Simulation summary

## V3Re2C (No. 213)
GGA-PBE results
net moment per formula unit: 0.00 μB

## LaCo4Si4 (No. 87)
r²SCAN results
net magnetic moment: 0.00 μB/formula unit